Calculated properties

Calculations on orthorhombic K2LiInAs2 in #64 with r2SCAN+rVV10 (remark: without LO-TO splitting) yield a top optical phonon of 326 cm-1.